{"compound": "CuS2", "space_group": "Pa-3", "method": "r²SCAN+rVV10", "hull distance [meV per atom]": 0.0, "E_coh per atom [eV/atom]": 3.64, "density of states at the Fermi energy [per eV per atom]": 0.48, "γ_bare [mJ/(mol K²)]": 3.39, "density [g/cm³]": 4.44, "experiment": "density = 4.24 g/cm³ (pyrite type)"}
{"compound": "Ni6RhW", "space_group": "I4/mmm", "method": "DFT-r2SCAN", "hull distance [meV per atom]": 79, "E_coh per atom [eV/atom]": 5.16, "density of states at the Fermi energy [per eV per atom]": 1.01, "γ_bare [mJ/(mol K²)]": 19.12, "density [g/cm³]": 11.48, "formation energy E_f calculated with spin–orbit coupling (SOC) [eV/atom]": 0.005}
{"compound": "Ge4La3Pt4", "space_group": "Immm", "method": "DFT-r2SCAN", "hull distance [meV per atom]": 28, "E_coh per atom [eV/atom]": 5.65, "density of states at the Fermi energy [per eV per atom]": 0.60, "γ_bare [mJ/(mol K²)]": 15.5, "density [g/cm³]": 10.5, "formation energy E_f calculated with spin–orbit coupling (SOC) [eV/atom]": -1.090}
{"compound": "AgMnTe4", "space_group": "C2/m", "method": "r²SCAN+rVV10", "hull distance [meV per atom]": 45, "E_coh per atom [eV/atom]": 2.96, "density of states at the Fermi energy [per eV per atom]": 0.38, "γ_bare [mJ/(mol K²)]": 5.40, "density [g/cm³]": 6.82, "formation energy E_f calculated with spin–orbit coupling (SOC) [eV/atom]": -0.180}
{"compound": "ordered SrIn1.5Al0.5", "space_group": "Cm", "method": "DFT-r2SCAN", "hull distance [meV per atom]": 21, "E_coh per atom [eV/atom]": 2.92, "density of states at the Fermi energy [per eV per atom]": 0.26, "γ_bare [mJ/(mol K²)]": 1.83, "density [g/cm³]": 5.29}
{"compound": "Ca3MgCu2", "space_group": "C2/m", "method": "DFT-r2SCAN", "hull distance [meV per atom]": 44, "E_coh per atom [eV/atom]": 2.69, "density of states at the Fermi energy [per eV per atom]": 0.63, "γ_bare [mJ/(mol K²)]": 8.94, "density [g/cm³]": 2.67}
{"compound": "Fe5Rh3", "space_group": "Cmmm", "method": "DFT-r2SCAN", "hull distance [meV per atom]": 0.0, "E_coh per atom [eV/atom]": 5.17, "density of states at the Fermi energy [per eV per atom]": 0.28, "γ_bare [mJ/(mol K²)]": 5.20, "density [g/cm³]": 9.37}
{"compound": "RuY3Zn2", "space_group": "Cmmm", "method": "DFT-r2SCAN", "hull distance [meV per atom]": 0.0, "E_coh per atom [eV/atom]": 4.00, "density of states at the Fermi energy [per eV per atom]": 0.61, "γ_bare [mJ/(mol K²)]": 8.64, "density [g/cm³]": 6.39}